crystal & space group & functional & remark & absolute spin polarisation at the Fermi level [%] & energy gain of the FM state over the most stable alternative spin configuration [meV per magnetic atom] \\
\hline
Ba4Hf2TaO10 & I4/mmm & r2SCAN & the magnetic order is undecided & 10 & -1 \\